Crystal & Symmetry & System & Functional & Remark & Result \\
\hline
orthorhombic CaCrB$_{3}$O$_{7}$ & Cmme & - & r2SCAN+U and HSE06 & - & static dielectric constant κ 11 \\
tetragonal Ba$_{2}$ZnGe$_{2}$O$_{7}$ & P-42$_{1}$m & N$_{\mathrm{O}}$, direct coordinates 0 0.5 0.84, Wyckoff symbol 2c & DD-RSH-CAM & - & (+2/+3) charge transition level above the VBM 1.28 eV; (+2/+3) charge transition level below the CBM 5.96 eV; (−1/0) charge transition level above the VBM 3.83 eV; (−1/0) charge transition level below the CBM 3.41 eV \\
TaAlCo4 & F-43m & - & DFT-PBEsol & - & ΔH$_{f}$ -0.3 eV/atom \\
hexagonal RbV$_{3}$Sb$_{5}$ & P6/mmm & - & r2SCAN+rVV10 & - & reflection dip wavelength λ$_{dip}$ 480 nm; reflectance R(λ$_{dip}$) 39 % \\
monoclinic Y$_{3}$NiSi$_{3}$ & C2/m & - & DFT (r2SCAN) & - & number of 4d electrons per yttrium atom in filled states 2.2; E$_{F}$-referenced center of mass of the occupied Y 4d partial DOS -2.21 eV; number of 3d electrons per nickel atom in filled states 8.9; E$_{F}$-referenced center of mass of the occupied Ni 3d partial DOS -2.01 eV; number of 3p electrons per silicon atom in filled states 3.0; E$_{F}$-referenced center of mass of the occupied Si 3p partial DOS -2.81 eV \\
tetragonal AlBN$_{2}$ & P-4m2 & ε$_{biax}$ = +1.5% in the (110) plane & DD-r2SCANH & - & theoretical E$_{g}$^dir 5.160 eV \\
hexagonal CuI (10-10)/Te$_{2}$SO$_{7}$ (010) interface & - & - & r2SCAN+rVV10 with HSE06 band edges & - & valence band offset E$_{v}$(CuI) − E$_{v}$(Te$_{2}$SO$_{7}$) 3.88 eV; conduction band offset E$_{c}$(CuI) − E$_{c}$(Te$_{2}$SO$_{7}$) 1.65 eV \\
trigonal Al$_{6}$P$_{2}$As$_{3}$Sb & P3m1 & - & hybrid DFT (HSE06) & doubtful: it includes the strain energy of another functional's geometry & ΔH$_{f}$ -0.6 eV/atom \\
monoclinic Na$_{9}$LaSi$_{4}$S$_{12}$ & C2 & - & r2SCAN shifted to the HSE06 gap & - & energy at which direct absorption first reaches 1 per micrometre 3.80 eV; theoretical offset of the absorption onset above the band gap 0.31 eV; energy at which direct absorption first reaches 10 per micrometre 4.58 eV; α$_{dir}$(589 nm) 0.00 per μm; ideal solar cell efficiency for a 0.5 μm thick absorber with direct absorption only 0.5 % \\
tetragonal HfPd$_{6}$Te & P4/mmm & - & DFT (r2SCAN) & - & EFG V$_{zz}$ (Hf) 1.97 ×10²¹ V/m²; Hf quadrupolar asymmetry parameter η$_{Q}$ 0.00; modulus of the hafnium nuclear quadrupole coupling e²Qq/h 161 MHz; position of the highest-frequency peak in the hafnium NQR spectrum 34.4 MHz; EFG V$_{zz}$ (Te) 6.74 ×10²¹ V/m²; Te quadrupolar asymmetry parameter η$_{Q}$ 0.00 \\
FeCr2S4 & C2/m & (40-1) surface, ending in S over Cr & DFT (r2SCAN) & - & surface energy σ 0.7 J/m^2 \\
CaSnF$_{6}$ (01-12)/SiC (111)B [F-43m] interface & - & - & r2SCAN+rVV10 with HSE06 band edges & - & valence band offset E$_{v}$(CaSnF$_{6}$) − E$_{v}$(SiC) -3.68 eV; conduction band offset E$_{c}$(CaSnF$_{6}$) − E$_{c}$(SiC) 2.06 eV \\